Within DFT (r2SCAN), hexagonal Ag2Mg3Ca (P63/mmc, hexagonal) is found to have a Vzz(Ca) of -0.95 ×10²¹ V/m², a calcium electric field gradient (EFG) asymmetry parameter of 0.00, a modulus of the calcium nuclear quadrupole coupling e²Qq/h of 0.934 MHz, a highest pure quadrupole resonance frequency of calcium of 0.200 MHz, a Vzz(Ag) of 3.10 ×10²¹ V/m² and a silver electric field gradient (EFG) asymmetry parameter of 0.00.

Within DFT (r2SCAN), rhombohedral Rh3EuGe7 (R-3c, rhombohedral) is found to have an intraband plasma frequency of 1.99 eV, a Fermi velocity vF (rms) of 2.37 ×10⁵ m/s, a ρ0λ product of 37.8 ×10⁻¹⁶ Ω m², a lowest free-carrier plasma energy of 1.60 eV, a largest principal plasma frequency of 2.15 eV and a resistivity × MFP along the best axis of 31.4 ×10⁻¹⁶ Ω m².

tetragonal SnIr2Pa2 (P4/mbm, tetragonal) was studied in DFT (r2SCAN), where its bulk modulus B0 equals 170 GPa.

Within a dielectric-dependent hybrid + SOC, β-Al0.25In0.25Ga1.5O3/β-Ga2O3 grown on β-Ga2O3(010) (remark: this method failed a lab check: barrier for holes) is found to have a valence band offset of the first layer with respect to the second layer of 0.028 eV.

orthorhombic ScB2C (Pmma, orthorhombic) was studied in DFT (PBEsol), where its volume per atom equals 9.5 Å3/atom.

Within DFT (r2SCAN), tetragonal GaIrNiMn (I-4m2, tetragonal) is found to have an absolute local spin moment on Mn including SOC of 3.65 Bohr magnetons.

Within DD-PBE0, monoclinic ScY2GaN4 (Cm, monoclinic) is found to have a calculated Eg (direct) of 2.150 eV.

Within hybrid DFT (HSE06), orthorhombic MnSO3·3H2O (P212121, orthorhombic) is found to have a maximum magnitude of the atomic-sphere moment μ(Mn) of 4.28 Bohr magnetons.

A (0001)-oriented surface of hexagonal WFeN2 (P63/mmc, hexagonal) was studied in DFT (r2SCAN), where its E_surf equals 2.19 J/m^2.

amorphous Zn0.9Y0.1O1.05 on InAlAs2 was studied in DFT (r2SCAN) (remark: a learned potential made the glass; this method failed its lab check), where its density ρ of the insulating film equals 5.391 g/cm^3 and its high-frequency dielectric constant of the insulator equals 4.165.

trigonal MgCaTeSO8 (P3m1, trigonal) was studied in DD-r2SCANH, where its calculated Eg (direct) equals 6.827 eV.

tetragonal GaRhMg4 (I4/mcm, tetragonal) was studied in DFT (r2SCAN), where its optical dielectric constant (real part, 633 nm) equals -11 and its imaginary permittivity ε″ at 633 nm equals 17.

Holes in hexagonal SnAgSc (P-62m, hexagonal) was studied in r2SCAN + SOC (remark: The undoped crystal's own electrons and holes change the coefficient by 10 μV/K or more up to 10²¹ per cm³ at 300 K, up to 10²¹ at 600 K and up to 10²¹ at 900 K, and the second set's often at heavier doping and lower temperature too. Those values, of which some even have their sign reversed, hang on the overlap, and on giving electrons and holes the same relaxation time. r2SCAN can close a real gap. HSE06 gives these bands no gap), where its thermopower at 600 K for a doping level of 1e+18 cm⁻³ equals -6 μV K⁻¹, its thermopower at 600 K for a doping level of 1e+19 cm⁻³ equals -6 μV K⁻¹, its thermopower at 600 K for a doping level of 1e+20 cm⁻³ equals -4 μV K⁻¹ and its thermopower at 600 K for a doping level of 1e+21 cm⁻³ equals 32 μV K⁻¹.

monoclinic La2PN (P2/c, monoclinic) was studied in DFT (r2SCAN), where its calculated energy gap equals 0.64 eV.

Within r2SCAN+rVV10, triclinic C12H14IN6O2S (P-1, triclinic) is found to have a mean Bader charge on carbon atoms of 0.27 e, a mean Bader charge on hydrogen atoms of 0.32 e, a mean Bader charge on oxygen atoms of -1.39 e, a mean Bader charge on nitrogen atoms of -1.29 e, a mean Bader charge on sulfur atoms of 3.51 e and a mean Bader charge on iodine atoms of -0.71 e.

cubic CrIn2NaF6 (Fm-3m, cubic) was studied in r2SCAN+U, where its volume magnetization μ0M equals 0.23 T.

O vacancy in Rb2MoO2F4 (Ama2) was studied in DD-RSH-CAM (remark: further charges may be stable), where its E(+2/+1) - E_VBM equals 2.62 eV and its E_CBM - E(+2/+1) equals 5.44 eV.

orthorhombic Sn4Ga4Sr3 (Immm, orthorhombic) was studied in DFT (r2SCAN), where its number of 5p electrons per tin atom in filled states equals 3.0 and its Sn 5p-band center vs. EF (occupied states) equals -3.10 eV.

Within DFT (r2SCAN), trigonal RhPbLiF6 (P-31c, trigonal) is found to have a volume per atom of 14.1 Å3/atom.

Within r2SCAN+D3(BJ), a sheet of CdPSe2S (C2/m) (1 layer) is found to have a cleaving energy of 0.28 J/m^2.

orthorhombic Cu2P8Se3Br2 (Pbcm, orthorhombic) was studied in r2SCAN+rVV10, where its mean Bader charge on copper atoms equals 0.44 e, its mean Bader charge on phosphorus atoms equals 0.10 e, its mean Bader charge on selenium atoms equals -0.19 e and its mean Bader charge on bromine atoms equals -0.56 e.

Within r2SCAN+rVV10, monoclinic C11H15N5O6 (P21, monoclinic) is found to have a ΔEf of -0.32 eV atom⁻¹.

Within SG4, trigonal Ga2H2IBr3 (P3m1, trigonal) is found to have a D(E) averaged from about 0.2 eV below to about 0.2 eV above EF of 0.395 states/eV per atom.

Within r2SCAN with HSE06 band edges, a native O interstitial in monoclinic hafnium titanate (P2/c, monoclinic) (optimal growth conditions for forming the defect) (remark: further charges may be stable) is found to have a defect formation energy E^f for a mid-gap Fermi level of 2.54 eV.